Simulation summary

monoclinic Sr₂PdSn₃ [Cm, monoclinic] by GGA-PBEsol => softest optical mode frequency at q = 0 (negative if unstable) 66.99 cm-1, total EPC strength λ 0.300, electronic mean free path at room temperature 7.786 nm
tetragonal TiRh₂Al₃ [P4/mmm, tetragonal] by HISS => softest optical mode frequency at q = 0 (negative if unstable) 121.0 cm-1
rhombohedral TiCuAl₂ [R3̄m, rhombohedral] by PET-OMAD-S (machine-learned potential) => softest optical mode frequency at q = 0 (negative if unstable) 61.27 cm-1
rhombohedral SrAgZnGa [R3m, rhombohedral] by r²SCAN => softest optical mode frequency at q = 0 (negative if unstable) 53.12 cm-1
orthorhombic SrCd₂O₃ [Immm, orthorhombic] by GGA-PBEsol => softest optical mode frequency at q = 0 (negative if unstable) -134.0 cm-1
Ga4AlN2As3 [R3m], +1% biaxial strain in the (0001) plane by r²SCAN => softest optical mode frequency at q = 0 (negative if unstable) 49.83 cm-1
trigonal KNaCu₂Se₂ [P3̄m1, trigonal] by GGA-PBEsol => softest optical mode frequency at q = 0 (negative if unstable) 46.62 cm-1
tetragonal Cs₂SrMgI₂Br₄ [I4/mmm, tetragonal] by MACE-MPA-0+D3(BJ) (machine-learned potential) => softest optical mode frequency at q = 0 (negative if unstable) -28.65 cm-1
triclinic V₂O₅ [P1̄, triclinic] by rVV10 => softest optical mode frequency at q = 0 (negative if unstable) 74.17 cm-1
cubic Na₃AuO [Pm3̄m, cubic] by GGA-PBEsol => softest optical mode frequency at q = 0 (negative if unstable) 81.73 cm-1, optical birefringence (extraordinary minus ordinary) 0.000
trigonal TlInBiH [P3m1, trigonal] by LDA => softest optical mode frequency at q = 0 (negative if unstable) 45.06 cm-1
hexagonal TiNb₂N₃ [P6₃mc, hexagonal] by GGA-PBEsol => softest optical mode frequency at q = 0 (negative if unstable) 35.89 cm-1
rhombohedral RbLi₂SbCl₆ [R3̄, rhombohedral] by GGA-PBEsol => softest optical mode frequency at q = 0 (negative if unstable) 46.21 cm-1
trigonal InAl₃P₃As [P3m1, trigonal] by GGA-PBEsol => softest optical mode frequency at q = 0 (negative if unstable) 53.66 cm-1
HgIn2PbCl4 [C2/m] by PET-OMAD-S (machine-learned potential) => softest optical mode frequency at q = 0 (negative if unstable) 15.97 cm-1
tetragonal Au₂ZnSiTe₄ [I4̄, tetragonal] by PET-OMat-S (machine-learned potential) => softest optical mode frequency at q = 0 (negative if unstable) 14.95 cm-1
orthorhombic Ge₃TiO₈ [Pmmm, orthorhombic] by r²SCAN => softest optical mode frequency at q = 0 (negative if unstable) 122.8 cm-1, lattice thermal conductivity at room temperature, averaged over x, y and z 26.23 W/m·K, mean phonon thermal conductivity κph at room temperature, excluding phonon-isotope scattering 27.01 W/m·K
monoclinic Mo₂SSe₂Te [Pm, monoclinic] by LDA => softest optical mode frequency at q = 0 (negative if unstable) 107.5 cm-1
Y2C3N6 [C2/m], -4.5% biaxial strain in the (001) plane by HISS => softest optical mode frequency at q = 0 (negative if unstable) 123.8 cm-1
wolframite-type ScTaO₄ by GGA-PBEsol => softest optical mode frequency at q = 0 (negative if unstable) 112.7 cm-1, direction-averaged optical dielectric constant 5.107, static refractive index n(0) averaged over directions 2.260
rhombohedral TaMoSi₃C₅ [R3m, rhombohedral] by PET-OMat-S (machine-learned potential) => softest optical mode frequency at q = 0 (negative if unstable) 56.81 cm-1
Cs4Na2Li2TeSe3 [Fmm2], at 6 GPa by B3LYP => softest optical mode frequency at q = 0 (negative if unstable) 52.85 cm-1
monoclinic Mg₆SSe₂Te₃ [Pm, monoclinic], (100) plane strained biaxially by +2.4%, remaining dimensions unchanged by GGA-PBEsol => softest optical mode frequency at q = 0 (negative if unstable) 39.95 cm-1, direction-averaged optical dielectric constant 5.228, static refractive index n(0) averaged over directions 2.286
orthorhombic KInSe [Cmcm, orthorhombic] by HSE => softest optical mode frequency at q = 0 (negative if unstable) -38.82 cm-1
orthorhombic BaAg₂SnS₄ [I222, orthorhombic], uniaxial [010] strain of -1.2% by HSE => softest optical mode frequency at q = 0 (negative if unstable) 41.09 cm-1
rhombohedral Pb₂SeBr₂ [R3̄m, rhombohedral] by LDA => softest optical mode frequency at q = 0 (negative if unstable) 44.32 cm-1
tetragonal ordered AuBr₀.₅I₀.₅ [P4₂cm, tetragonal] by HSE06+D3(BJ) (remark: doubtful: it relaxed to a cell whose proportions differ from the given one's by over 8%) => softest optical mode frequency at q = 0 (negative if unstable) 23.58 cm-1
β-ZrSi [Cmcm], +3% biaxial strain in the (010) plane, other dimensions held by r²SCAN => softest optical mode frequency at q = 0 (negative if unstable) 135.4 cm-1
RbAgGaF5 [Pmmm] by PET-MAD-S 1.6 (machine-learned potential) => softest optical mode frequency at q = 0 (negative if unstable) 37.73 cm-1
orthorhombic Y₂Si₃ [Imm2, orthorhombic] by HSE => softest optical mode frequency at q = 0 (negative if unstable) 104.8 cm-1
monoclinic InGaSe₂I₂ [Cm, monoclinic], biaxially strained by +1.5% in the (010) plane by LDA => softest optical mode frequency at q = 0 (negative if unstable) 23.14 cm-1
Zr2Ir3Al2 [R-3m] by r²SCAN => softest optical mode frequency at q = 0 (negative if unstable) 79.29 cm-1